Calculated properties

formula	space group	method	remark	result	experiment
rock-salt GaP	Fm-3m	DFT-r2SCAN	-	density 4.99 g/cm³; energy above competing phases 496 meV/atom; cohesive energy 3.14 eV/atom; states at Fermi level 0.53 per eV per atom	GaP (F-43m): cohesive energy = 165.6 kcal/mol (298 K); GaP (cubic -43m, F-43m): density = 4130 kg/m³, or 4.13 g/cm³
Mg₃Sc₂Fe	P4/mmm	DFT-r2SCAN	-	density 2.987 g/cm³; mean distance to the nearest neighbour 2.904 Å; lattice constant a 3.158 Å; lattice constant c 12.19 Å; mean distance from the Fe site to its 8 nearest neighbours 2.680 Å	-
Cd₂BiSb	P2₁2₁2₁	r2SCAN+rVV10	-	density 7.68 g/cm³; cohesive energy 2.02 eV/atom; states at Fermi level 0.012 per eV per atom	-
Hf₀.₅₃La₀.₄₇OxNy glass (N/(N+O) = 0.49)	-	r2SCAN+rVV10	a learned potential made the glass	density 7.962 g/cm³; Young's modulus 104.906 GPa; mean coordination of the cations 5.794; mean bond length 2.315 Å; formation energy -2.675 eV/atom	-